First-principles data

| Formula | Symmetry | Theory | Remark | Result |
|---|---|---|---|---|
| C18H10Cl2O2S2 | P-1 | HSE06+D3 | - | unit cell volume 391.3 Å³; number of atoms in the cell 34; volume per atom 11.51 Å³ |
| CrF3 (chromium fluoride) | I4_132 | r2SCAN+rVV10 | - | volume of the conventional unit cell (Z = 8) 571.5 Å³ |
| K4LiSn2N3 (potassium lithium tin nitride) | C2 | DFT-r2SCAN | - | volume of the conventional unit cell (Z = 8) 2527 Å³ |
| LaYSc2O6 (lanthanum yttrium scandium oxide) | P-6m2 | SevenNet-0 (machine-learned potential) | - | conventional cell volume (20 atoms) 291.7 Å³ |
| TaTiFe intermetallic | Imma | r2SCAN+rVV10 | - | volume of the unit cell (12 atoms) 178.7 Å³; volume per atom 14.89 Å³ |
| MgO2 (magnesium oxide) | Pa-3 | DFT-PBEsol | - | cell volume V (Z = 4) 113.1 Å³ |
| Ba2Ge2Se3Te3 | Cm | DFT-PBE | - | volume of the unit cell 691.3 Å³; number of atoms in the cell 20; volume per atom 34.56 Å³ |
| TaRh intermetallic | P4/mmm | PET-OMat-S (machine-learned potential) | - | conventional cell volume (Z = 1) 31.86 Å³ |
| In3GaN4 (indium gallium nitride) | P-43m | rSCAN | - | conventional cell volume 115.7 Å³; number of atoms in the cell 8 |
| NiAs-type PtBi | - | r2SCAN+SOC | - | unit-cell volume (Z = 2) 91.99 Å³; volume per atom 23.00 Å³ |
| InGaSe2 | I4/mcm | PET-OMAD-S (machine-learned potential) | - | unit cell volume (16 atoms) 393.7 Å³; volume per atom 24.60 Å³ |
| Na2VNO6 | R32 | DFT-PBEsol | - | volume of the conventional unit cell (hexagonal axes, 30 atoms) 411.3 Å³ |
| LiAgO2 (lithium silver oxide) | I4_122 | r2SCAN+rVV10 | - | unit cell volume (16 atoms) 182.7 Å³ |
| ScBN2 | P3m1 | PET-OMat-S (machine-learned potential) | - | unit cell volume 41.37 Å³; number of formula units Z 1 |
| Be8Ge8SbAs3P12 | C2 | r2SCANh | - | unit-cell volume (64 atoms) 1166 Å³; volume per atom 18.22 Å³ |
| TaNb5C3Te6 | Cm | BEEF-vdW | - | unit cell volume (Z = 2) 628.1 Å³ |
| CaPb3 intermetallic | Pm-3m | PET-OMAD-S (machine-learned potential) | - | conventional cell volume 115.0 Å³; number of formula units Z 1 |
| Na2Fe2MoO5 (sodium iron molybdenum oxide) | P-1 | r2SCAN+U | - | unit-cell volume (Z = 2) 216.8 Å³ |
| GeH2F2 | C2/m | r2SCAN+rVV10 | doubtful | unit cell volume (10 atoms) 135.2 Å³ |
| CdBeSe2 (cadmium beryllium selenide) | I-42d | DFT-r2SCAN | - | volume of the conventional unit cell 355.0 Å³; number of formula units Z 4; volume per atom 22.19 Å³ |
| Ru2ZrSb (ruthenium zirconium antimonide) | I4/mmm | DFT-r2SCAN | - | unit-cell volume (Z = 2) 134.6 Å³; volume per atom 16.83 Å³ |
| Ag | - | SCC-DFTB (tight binding) | - | unit cell volume 77.04 Å³; number of atoms in the cell 4 |
| ScNi2Si2 (scandium nickel silicide) | I4/mmm | DFT-PBEsol | - | volume of the unit cell 135.7 Å³; number of formula units Z 2 |
| CaRu2O6 (calcium ruthenium oxide) | Imm2 | r2SCAN+rVV10 | - | cell volume (18 atoms) 211.7 Å³ |
| D03 Mg3La | - | DFT-PBEsol | - | volume of the unit cell 409.4 Å³; number of atoms in the cell 16; volume per atom 25.59 Å³ |
| Sn4SeS3 | Pm-3m | DFT-PBE | - | unit cell volume 206.2 Å³; number of atoms in the cell 8 |
| rutile HfO2 | P4_2/mnm | CHGNet 0.3.0 (machine-learned potential) | - | unit cell volume (6 atoms) 76.33 Å³; volume per atom 12.72 Å³ |
| Ge2TeI2 | R-3m | r2SCAN+rVV10 | - | cell volume V (hexagonal axes) 478.4 Å³; number of formula units Z 3 |
| Mg2CdZnTe4 (magnesium cadmium zinc telluride) | C2 | PET-OMat-S+D3(BJ) (machine-learned potential) | - | unit-cell volume 1030 Å³; number of atoms in the cell 32; volume per atom 32.17 Å³ |
| Zn2CoSe3·8H2O | P21 | r2SCAN+rVV10 | - | cell volume V (60 atoms) 647.4 Å³; volume per atom 10.79 Å³ |
| Mg2CoCu3O6 (magnesium cobalt copper oxide) | Pm | PET-OMat-S (machine-learned potential) | - | unit cell volume 122.8 Å³; number of atoms in the cell 12; volume per atom 10.24 Å³ |
| Cr3GeN | P-42_1m | PET-MAD-S 1.6 (machine-learned potential) | - | cell volume V (Z = 2) 109.4 Å³ |